First-principles data

Ga5ScN6 in R3; r2SCAN meta-GGA; cell volume (hexagonal axes, Z = 3): 428.8 Å³
Al1 As4 Ga2 In1 in Amm2, orthorhombic; HSE06 hybrid DFT; cell volume: 388.4 Å³; number of formula units Z: 2
Ca2SOCl2 in C2; rev-vdW-DF2; cell volume: 269.6 Å³; number of formula units Z: 2; volume per atom: 22.46 Å³
BaSr2Ti2O7 in I4/mmm; r2SCAN meta-GGA; cell volume (24 atoms): 319.4 Å³
N1 Sc1 Zr2 in P63/mmc, hexagonal; DFT (PBEsol); cell volume (8 atoms): 142.9 Å³
C3 Hf2 W2 in C2/m, monoclinic; r2SCAN meta-GGA; cell volume: 177.0 Å³; number of formula units Z: 2; volume per atom: 12.64 Å³
Co1 Rh1 in R-3m, rhombohedral; DFT-LDA (remark: doubtful); cell volume (hexagonal axes): 70.90 Å³; number of formula units Z: 3; volume per atom: 11.82 Å³
Ge1 Si5 in P-6m2, hexagonal; GFN1-xTB (tight binding); cell volume: 268.3 Å³; number of formula units Z: 2